First-principles data

BaCu2Ge2O7 (Pnma, #62) | r²SCAN+U | nearest-neighbour Ge–O distance: 1.74 Å | nearest-neighbour Cu–O distance: 1.92 Å | nearest-neighbour Ba–O distance: 2.69 Å
Al (Im-3m) | HSEsol | calculated bandgap energy: 0.00 eV; vs observed: Al (Fm-3m): band gap 0 eV (a metal, no gap)
Bi2MgO6(110) with a Pt(110) overlayer | r²SCAN+rVV10 | smallest cross-interface atomic separation: 1.95 Å | interface dipole (ID): -1.40 eV
B4C (Cm, #8), (3 1 -1) surface plane | r2SCAN (remark: may be polar) | surface energy γ: 3.23 J m⁻²
C22H16Cd2N6O8 (P-1, #2) | r²SCAN+rVV10 | convex hull distance ΔE_hull: 211 meV per atom | E_coh per atom: 5.15 eV per atom | D_calc: 2.14 g/cm3
a-Al2O3–HfV interface | r²SCAN with HSE06 band edges (remark: a learned potential made the glass; doubtful) | Φ_Bp: 4.75 eV
Au4CaMgSn2 (R-3m, #166) | r2SCAN | unscreened Drude plasma frequency ħω_p: 5.09 eV | unscreened plasma energy (minimum over polarisation directions): 4.69 eV | lowest plasmon energy: 12.10 eV | −ε_1/ε_2 at 633 nm: 0.62 | absorptance averaged over the solar spectrum in the opaque limit: 29 % | visible light transmittance of a 10 nm film: 23 %
NaLa(SO4)2·H2O (P3_121, #152) | r2SCAN (remark: has imaginary modes; without LO-TO splitting) | highest-frequency Γ mode without LO–TO splitting: 3779 cm⁻¹
MnO6PaTl (P312, #149) | r2SCAN | electron effective mass m*: 5.80 m_e
CaGa2Se2Te2 (Cccm, #66) | PET-OMAD-S (machine-learned potential) | atomic volume: 27.4 A^3/atom
Cs2GeS3 (C2/m, #12) | r²SCAN+rVV10 | electron effective mass at 22° from [101]: 1.3 m_e | effective mass of electrons along the crystallographic b axis: 2.9 m_e | electron effective mass along [10−1]: 3.7 m_e
Ge3La3Zn2 (Cmcm, #63) | r2SCAN | saturation magnetisation μ_0M_s: 0.056 T | spin polarization at the Fermi level: 6 %
Rb3Sr2US6 (C2/m) | r²SCAN+rVV10 | electron effective mass at 14° from [10−1]: 6.1 m_e | effective mass of electrons along the crystallographic b axis: 6.8 m_e | electron effective mass at 10° from [101]: 7.3 m_e
TaNbVMo (Imm2) | r2SCAN | 11 component of the elastic stiffness tensor in Voigt notation: 291 GPa | 12 component of the elastic stiffness tensor in Voigt notation: 144 GPa | 13 component of the elastic stiffness tensor in Voigt notation: 123 GPa | 22 component of the elastic stiffness tensor in Voigt notation: 258 GPa | 23 component of the elastic stiffness tensor in Voigt notation: 178 GPa | 33 component of the elastic stiffness tensor in Voigt notation: 280 GPa
Ti2ZrRuN4 (P-6m2) | SevenNet-l3i5 (machine-learned potential) | E_f: -0.92 eV per atom
BiMg5Sn4 (P4/mmm, #123) | r2SCAN | density of states at the Fermi level: 0.37 per eV per atom
amorphous O-Zr-Al (18.2 at.% Zr and 18.2 at.% Al, balance O), substitutional titanium impurity at the zirconium site, mean over sites | HSE06 (remark: this method missed its lab check; a learned potential made the glass) | vertical trap level above the valence band edge for q = 0 → -1: 4.74 eV | vertical transition level (0 → -1), depth below the conduction band minimum: 0.53 eV | vertical trap level above the valence band edge for q = -1 → 0: 2.41 eV | vertical transition level (-1 → 0), depth below the conduction band minimum: 2.86 eV
AuLaPt (Imm2, #44) | r2SCAN | E_f: -0.99 eV per atom
Pd7Te3 (C2/m, #12) | r2SCAN | nearest-neighbour Pd–Te distance: 2.64 Å
Bi2Pd2SrTi (R3m, #160) | r2SCAN | E_f: -0.62 eV per atom
Ag2GeMgSr (Imm2, #44) | r2SCAN | Sr-site V_zz: 3.30 ×10²¹ V/m² | quadrupole asymmetry parameter for strontium: 0.46 | magnitude of C_Q(Sr): 24.3 MHz | highest-frequency Sr NQR line: 3.98 MHz | Mg-site V_zz: -0.74 ×10²¹ V/m² | quadrupole asymmetry parameter for magnesium: 0.54
TlFe2S3 (P21/m) | r²SCAN + spin-orbit coupling | orbital moment μ_L of Fe for spins parallel to [1 0 −0.14]: 0.034 Bohr magnetons | orbital moment μ_L of Fe for spins parallel to [0.35 0 1]: 0.034 Bohr magnetons
BK2LiO3 (C2, #5), at 300 K | r2SCAN | grain-interior phonon thermal conductivity parallel to a at 100 nm grain size: 1.1 W/(m K) | lattice contribution to the thermal conductivity along b within one grain of size 100 nm: 0.87 W/(m K) | c-axis κ_ph within one 100 nm crystallite: 0.88 W/(m K)
N36NaSi18Ti2W7 (P-6m2, #187) | r2SCAN | largest atom-resolved magnetic moment: 0.14 Bohr magnetons | saturation magnetisation μ_0M_s: 0.02 T | magnitude of the spin polarization at the Fermi level: 24 %